DFT results

In₄AlSb₃As₂ [Imm2] | PBEsol | cell volume: 616.8 Å³ | number of formula units Z: 2
Mn₆Co₅Ga [Cmmm] | r2SCAN | cell volume: 294.6 Å³ | number of atoms in the cell: 24
BaAlBO₄ [P2₁/c] | r2SCAN | cell volume: 355.6 Å³ | number of formula units Z: 4
NbNi₄ [I4/m] | HISS | cell volume (Z = 2): 115.4 Å³
MnIrPt₂ [P4/mmm] | PBEsol (remark: not the ground state) | cell volume (4 atoms): 56.53 Å³ | volume per atom: 14.13 Å³
Ga2Se3 [I41md] | HISS | cell volume (20 atoms): 559.3 Å³ | volume per atom: 27.97 Å³
ScAl3N4 [P-43m] | LAK | cell volume: 92.30 Å³ | number of formula units Z: 1
Fe₇CoN₂ [I4/mmm] | r2SCAN (remark: doubtful: two programs disagree under PBEsol) | cell volume: 216.1 Å³ | number of atoms in the cell: 20